Calculated properties

WCo5Pt6 (space group Cmmm); r2SCAN meta-GGA; mean atoms-in-molecules (AIM) charge on W 1.27 e; mean atoms-in-molecules (AIM) charge on Co 0.52 e; mean atoms-in-molecules (AIM) charge on Pt -0.64 e
LaNbRh2Bi2 (space group Pmn2_1); r2SCAN meta-GGA; mean atoms-in-molecules (AIM) charge on La 1.43 e; mean atoms-in-molecules (AIM) charge on Nb 1.30 e; mean atoms-in-molecules (AIM) charge on Rh -1.05 e; mean atoms-in-molecules (AIM) charge on Bi -0.31 e
TlOsOBr4 (space group C2/m); r²SCAN+rVV10; mean atoms-in-molecules (AIM) charge on Tl 0.73 e; mean atoms-in-molecules (AIM) charge on Os 1.60 e; mean atoms-in-molecules (AIM) charge on O -0.90 e; mean atoms-in-molecules (AIM) charge on Br -0.36 e
Sr2ScF7 (space group P2_1/c); r2SCAN meta-GGA; mean atoms-in-molecules (AIM) charge on Sr 1.74 e; mean atoms-in-molecules (AIM) charge on Sc 2.24 e; mean atoms-in-molecules (AIM) charge on F -0.82 e
Ba3PtIn3 (space group C2/m); r2SCAN meta-GGA; mean atoms-in-molecules (AIM) charge on Ba 1.15 e; mean atoms-in-molecules (AIM) charge on Pt -1.45 e; mean atoms-in-molecules (AIM) charge on In -0.67 e
ScAgAu2Zn2 (space group P-3m1); r2SCAN meta-GGA; mean atoms-in-molecules (AIM) charge on Sc 1.68 e; mean atoms-in-molecules (AIM) charge on Ag -0.14 e; mean atoms-in-molecules (AIM) charge on Au -1.10 e; mean atoms-in-molecules (AIM) charge on Zn 0.33 e
TlMoF4 (space group C2/c); r²SCAN+U; mean atoms-in-molecules (AIM) charge on Tl 0.88 e; mean atoms-in-molecules (AIM) charge on Mo 2.19 e; mean atoms-in-molecules (AIM) charge on F -0.77 e
Ti4MoTe4 (space group I4/m); r2SCAN meta-GGA; mean atoms-in-molecules (AIM) charge on Ti 1.16 e; mean atoms-in-molecules (AIM) charge on Mo -0.51 e; mean atoms-in-molecules (AIM) charge on Te -1.03 e
KNa2AgCl4 (space group Cmcm); r²SCAN+rVV10; mean atoms-in-molecules (AIM) charge on K 0.86 e; mean atoms-in-molecules (AIM) charge on Na 0.89 e; mean atoms-in-molecules (AIM) charge on Ag 0.51 e; mean atoms-in-molecules (AIM) charge on Cl -0.79 e
PuPdPt2 (space group P4/mmm); r2SCAN meta-GGA; mean atoms-in-molecules (AIM) charge on Pu 1.56 e; mean atoms-in-molecules (AIM) charge on Pd -0.26 e; mean atoms-in-molecules (AIM) charge on Pt -0.65 e
Ba2In2Ge2As (space group C2/m); r2SCAN meta-GGA; mean atoms-in-molecules (AIM) charge on Ba 1.27 e; mean atoms-in-molecules (AIM) charge on In 0.13 e; mean atoms-in-molecules (AIM) charge on Ge -0.71 e; mean atoms-in-molecules (AIM) charge on As -1.39 e
K2NaSnCl5 (space group Cmc21); r²SCAN+rVV10; mean atoms-in-molecules (AIM) charge on K 0.87 e; mean atoms-in-molecules (AIM) charge on Na 0.88 e; mean atoms-in-molecules (AIM) charge on Sn 1.29 e; mean atoms-in-molecules (AIM) charge on Cl -0.78 e
Sr3FeSbO7 (space group I4mm); r²SCAN+U; mean atoms-in-molecules (AIM) charge on Sr 1.61 e; mean atoms-in-molecules (AIM) charge on Fe 1.85 e; mean atoms-in-molecules (AIM) charge on Sb 3.10 e; mean atoms-in-molecules (AIM) charge on O -1.40 e
La8Sb3As3 (space group C2); r²SCAN+rVV10; mean atoms-in-molecules (AIM) charge on La 1.32 e; mean atoms-in-molecules (AIM) charge on Sb -1.71 e; mean atoms-in-molecules (AIM) charge on As -1.80 e
Ce2TaNbN6 (space group P2_1/c); r2SCAN meta-GGA; mean atoms-in-molecules (AIM) charge on Ce 2.10 e; mean atoms-in-molecules (AIM) charge on Ta 2.63 e; mean atoms-in-molecules (AIM) charge on Nb 2.49 e; mean atoms-in-molecules (AIM) charge on N -1.56 e
Sr8As5H (space group I-4); r²SCAN+rVV10; mean atoms-in-molecules (AIM) charge on Sr 1.38 e; mean atoms-in-molecules (AIM) charge on As -2.04 e; mean atoms-in-molecules (AIM) charge on H -0.82 e
MgIn4Bi (space group Cmcm); r2SCAN meta-GGA; mean atoms-in-molecules (AIM) charge on Mg 1.38 e; mean atoms-in-molecules (AIM) charge on In -0.21 e; mean atoms-in-molecules (AIM) charge on Bi -0.54 e
C13H9NO3 (space group P-1); r²SCAN+rVV10; mean atoms-in-molecules (AIM) charge on C 0.30 e; mean atoms-in-molecules (AIM) charge on O -1.19 e; mean atoms-in-molecules (AIM) charge on N -1.28 e
Cu2AuAl2 (space group C2/m); r2SCAN meta-GGA; mean atoms-in-molecules (AIM) charge on Cu -0.59 e; mean atoms-in-molecules (AIM) charge on Au -2.02 e; mean atoms-in-molecules (AIM) charge on Al 1.60 e
Ba3Pb(SO4)4 (space group Pm); r2SCAN meta-GGA; mean atoms-in-molecules (AIM) charge on Ba 1.72 e; mean atoms-in-molecules (AIM) charge on Pb 1.62 e; mean atoms-in-molecules (AIM) charge on S 4.06 e; mean atoms-in-molecules (AIM) charge on O -1.44 e
Rb3MgCd2F9 (space group P-3m1); r2SCAN meta-GGA; mean atoms-in-molecules (AIM) charge on Rb 0.90 e; mean atoms-in-molecules (AIM) charge on Mg 1.79 e; mean atoms-in-molecules (AIM) charge on Cd 1.49 e; mean atoms-in-molecules (AIM) charge on F -0.83 e
Ac2ZnMnO6 (space group C2/m); r²SCAN+U; mean atoms-in-molecules (AIM) charge on Zn 1.39 e; mean atoms-in-molecules (AIM) charge on Mn 1.97 e; mean atoms-in-molecules (AIM) charge on Ac 2.29 e; mean atoms-in-molecules (AIM) charge on O -1.32 e
Ti4NbNi (space group P4/mmm); r2SCAN meta-GGA; mean atoms-in-molecules (AIM) charge on Nb -0.75 e; mean atoms-in-molecules (AIM) charge on Ni -1.41 e
K2Y2HfSe6 (space group C2/m); r²SCAN+rVV10; mean atoms-in-molecules (AIM) charge on K 0.81 e; mean atoms-in-molecules (AIM) charge on Y 1.96 e; mean atoms-in-molecules (AIM) charge on Hf 2.15 e; mean atoms-in-molecules (AIM) charge on Se -1.28 e
ZrPd6Al (space group P4/mmm); r2SCAN meta-GGA; mean atoms-in-molecules (AIM) charge on Zr 1.82 e; mean atoms-in-molecules (AIM) charge on Pd -0.58 e; mean atoms-in-molecules (AIM) charge on Al 1.63 e
LiCdPO4 (space group Pna2_1); r2SCAN meta-GGA; mean atoms-in-molecules (AIM) charge on Li 0.91 e; mean atoms-in-molecules (AIM) charge on Cd 1.43 e; mean atoms-in-molecules (AIM) charge on P 3.85 e; mean atoms-in-molecules (AIM) charge on O -1.55 e
Ba2YMgTe5 (space group Cmc2_1); r²SCAN+rVV10; mean atoms-in-molecules (AIM) charge on Ba 1.41 e; mean atoms-in-molecules (AIM) charge on Y 1.85 e; mean atoms-in-molecules (AIM) charge on Mg 1.59 e; mean atoms-in-molecules (AIM) charge on Te -1.25 e
KGdFeO3 (space group Cmcm); r²SCAN+U; mean atoms-in-molecules (AIM) charge on K 0.84 e; mean atoms-in-molecules (AIM) charge on Gd 2.10 e; mean atoms-in-molecules (AIM) charge on Fe 1.22 e; mean atoms-in-molecules (AIM) charge on O -1.39 e
Ti4VIn3 (space group P4/mmm); r2SCAN meta-GGA; mean atoms-in-molecules (AIM) charge on Ti 0.78 e; mean atoms-in-molecules (AIM) charge on V -0.48 e; mean atoms-in-molecules (AIM) charge on In -0.88 e
CaPd2In5 (space group Immm); r2SCAN meta-GGA; mean atoms-in-molecules (AIM) charge on Ca 1.45 e; mean atoms-in-molecules (AIM) charge on Pd -1.03 e; mean atoms-in-molecules (AIM) charge on In 0.12 e
Pd2Ag9Au (space group P-1); r2SCAN meta-GGA; mean atoms-in-molecules (AIM) charge on Pd -0.18 e; mean atoms-in-molecules (AIM) charge on Ag 0.07 e; mean atoms-in-molecules (AIM) charge on Au -0.31 e
ScFe4Zn8 (space group I4/mmm); r2SCAN meta-GGA; mean atoms-in-molecules (AIM) charge on Sc 1.59 e; mean atoms-in-molecules (AIM) charge on Fe -0.08 e; mean atoms-in-molecules (AIM) charge on Zn -0.16 e